DFT results

Within r2SCAN shifted to the HSE06 gap, Cu2SnF8 in C2/m is found to have a long-wavelength refractive index of 1.52, an ion-clamped dielectric constant of 2.30, an index of refraction at 589 nm of 1.53, a Δn(λ → ∞) of 0.034, an optical birefringence at 589 nm of 0.029 and an Abbe's number of 46.
C7H3NF2 in P-1 was studied in r2SCAN+rVV10 shifted to the HSE06 gap, where its long-wavelength refractive index equals 1.77, its ion-clamped dielectric constant equals 3.12, its index of refraction at 589 nm equals 1.82, its Δn(λ → ∞) equals 0.573, its optical birefringence at 589 nm equals 0.645 and its Abbe's number equals 20.
Sr₄GaMoO₈ in No. 65 was studied in r2SCAN+U shifted to the HSE06 gap, where its long-wavelength refractive index equals 2.07, its ion-clamped dielectric constant equals 4.29, its index of refraction at 589 nm equals 2.16, its Δn(λ → ∞) equals 0.030, its optical birefringence at 589 nm equals 0.059 and its energy at which direct absorption first reaches 1 per micrometre equals 2.31 eV.
C₁₀H₈CuN₁₀ in No. 14 was studied in r2SCAN+rVV10 shifted to the HSE06 gap, where its long-wavelength refractive index equals 1.72, its ion-clamped dielectric constant equals 2.95, its index of refraction at 589 nm equals 1.75, its Δn(λ → ∞) equals 0.415, its optical birefringence at 589 nm equals 0.448 and its Abbe's number equals 33.